| formula | space group | theory | result |
|---|---|---|---|
| NaEuAlH6 | F-43m | r²SCAN | hydrogen 1s occupation number per atom 1.2; occupied H 1s band centre relative to the VBM -5.01 eV |
| Ir3PdSn4 | P2/m | r²SCAN | iridium 5d occupation number per atom 8.2; centre of gravity of the occupied Ir 5d states with respect to the Fermi energy -2.62 eV; palladium 4d occupation number per atom 9.3; centre of gravity of the occupied Pd 4d states with respect to the Fermi energy -3.53 eV; tin 5s occupation number per atom 1.4; centre of gravity of the occupied Sn 5s states with respect to the Fermi energy -7.73 eV |
| Li5La5Si4N12 | P-4b2 | r²SCAN | lanthanum 5d occupation number per atom 1.4; occupied La 5d band centre relative to the VBM -1.93 eV; lanthanum 4f occupation number per atom 0.2; occupied La 4f band centre relative to the VBM -1.15 eV; silicon 3p occupation number per atom 1.1; occupied Si 3p band centre relative to the VBM -3.89 eV |
| trigonal CuCoGaF6 | P-31c | r²SCAN+U | copper 3d occupation number per atom 9.9; occupied Cu 3d band centre relative to the VBM -0.36 eV; cobalt 3d occupation number per atom 7.1; occupied Co 3d band centre relative to the VBM -5.33 eV; gallium 4s occupation number per atom 0.4; occupied Ga 4s band centre relative to the VBM -10.37 eV |